Simulation summary

K1 N2 P1 (space group Fd-3m, no. 227) / AFQMC / atomisation energy per atom: 4.127 eV per atom
N1 Pd1 Sr6 (space group C2/m, no. 12) / r2SCAN+rVV10 / atomisation energy per atom: 2.99 eV per atom / ρ_calc: 3.51 g/cm³
Co1 Fe3 Pd12 (space group P4/mmm, no. 123) / DFT-r2SCAN / atomisation energy per atom: 4.36 eV per atom / ρ_calc: 10.87 g/cm³
Ca3 Cu1 Sr1 (space group P21/m, no. 11) / DFT-r2SCAN / atomisation energy per atom: 2.39 eV per atom / ρ_calc: 2.32 g/cm³
Ba4 Ca3 Mg1 (space group P4/mmm, no. 123) / DFT-r2SCAN / atomisation energy per atom: 2.00 eV per atom / ρ_calc: 2.80 g/cm³
Cl9 Np1 Te1 (space group P-1, no. 2) / r2SCAN+rVV10 / atomisation energy per atom: 3.03 eV per atom / ρ_calc: 3.58 g/cm³ / SOC-corrected formation energy: -1.316 eV per atom
Br3 Ir1 La3 (space group I4132, no. 214) / r2SCAN+rVV10 / atomisation energy per atom: 5.23 eV per atom / ρ_calc: 6.34 g/cm³ / SOC-corrected formation energy: -1.694 eV per atom
Ba3Ca2Au2 (space group C2/m) / DFT-r2SCAN / atomisation energy per atom: 2.93 eV per atom / ρ_calc: 5.22 g/cm³ / SOC-corrected formation energy: -0.490 eV per atom